DFT results

AlIn₅Pt₃ [P3m1, #156] by PBEsol => unit cell volume 187.0 Å³, number of atoms in the cell 9